First-principles data

Crystal & Symmetry & Case & Method & Remark & Result \\
\hline
magnesium antimonide MgSb & Pbca & - & r2SCAN+rVV10 & - & Sb 5s electron count per atom (filled states) 1.8; occupied Sb 5s band centre relative to the VBM -8.92 eV; Sb 5p electron count per atom (filled states) 4.3; occupied Sb 5p band centre relative to the VBM -2.10 eV \\
HfGeO$_{4}$ (hafnium germanate) & I4$_{1}$/amd & temperature: 300 & r2SCAN meta-GGA & - & phonon thermal conductivity κ$_{ph}$ in the direction where it is highest, from the Boltzmann equation with r2SCAN at 300 K 14.37 W/(m K); lattice contribution to the thermal conductivity at 300 K (directional average, single isotope per element, r2SCAN + BTE) 13.07 W/(m K); four-phonon scattering rate of heat-carrying phonons normalized to their total rate at 300 K (Boltzmann equation, r2SCAN functional) 4.0 %; phonon MFP at 50% of cumulative κ$_{L}$ at 300 K from the Boltzmann transport equation with r2SCAN 49.6 nm; lattice thermal conductivity κ$_{a}$ at 300 K from r2SCAN BTE calculations 12.27 W/(m K); component of the lattice thermal conductivity tensor along b at 300 K (DFT-r2SCAN, BTE) 12.27 W/(m K) \\
NpSeF & P-6m2 & - & r2SCAN meta-GGA & - & formation enthalpy -2.97 eV atom⁻¹ \\
Au$_{3}$GeSb$_{2}$ & I4/mmm & - & r2SCAN meta-GGA & - & hyperbolic spectral bandwidth Δ(ħω) 0.00 eV; interband ε$_{2}$ averaged over 800–2500 nm 61 \\
bixbyite indium oxide & Ia-3 & oxygen-site vacancy next to interstitial hydrogen (V$_{\mathrm{O}}$–H$_{\mathrm{i}}$) & HSE06 hybrid DFT & - & total magnetic moment in charge state +3 0 μ_B \\
Ta-Mn compound Ta$_{5}$Mn & P4/mmm & - & r2SCAN meta-GGA & metallic, and in good metals electrons carry most of the heat & ratio of bulk to shear moduli (K/G) 2.70; longitudinal speed of sound 4.50 km s⁻¹; shear sound velocity 2.24 km s⁻¹; Debye velocity 2.51 km s⁻¹; Debye temperature 292 K; amorphous limit of the lattice thermal conductivity 0.76 W/(m K) \\
PdCoO$_{2}$ in contact with β-Ga$_{2}$O$_{3}$(001) & - & - & r2SCAN meta-GGA & - & areal energy density of the interface 0.68 J/m2 \\
Ta-Co-Al compound Ta$_{2}$CoAl$_{3}$ & R-3m & at 2.5 GPa & r2SCAN meta-GGA & - & ρ$_{ab}$ (phonon-limited, 300 K) 41.80 uOhm cm; c-axis ρ$_{e}$-ph at 300 K 31.76 uOhm cm; electron-phonon interaction constant lambda 0.377; electron mean free path λ (300 K) 3.943 nm \\
AgCuZnSnTe4 & I-4 & Al on Sn's site, in the growth that favours it most & r2SCAN+rVV10 with HSE06 band edges & - & formation energy at the VBM for charge state 0 0.29 eV; formation energy at the VBM for charge state -1 0.35 eV \\
Sc-Ru-Pd-Sn compound Sc$_{4}$RuPd$_{2}$Sn & R-3m & - & r2SCAN meta-GGA & - & N(E$_{F}$) 0.28 per eV per atom \\
La3AsP2 & I4/mmm & - & r2SCAN+rVV10 & - & ε′(633 nm) 8.2; dielectric loss factor ε″ at 633 nm wavelength 8.3 \\
lithium protactinium hafnium selenide Li$_{3}$PaHf$_{2}$Se$_{6}$ & C2/m & - & r2SCAN meta-GGA & - & Bader volume averaged over Li sites 3.9 Å3; Bader volume averaged over Pa sites 21.1 Å3; Bader volume averaged over Hf sites 14.8 Å3; Bader volume averaged over Se sites 31.9 Å3 \\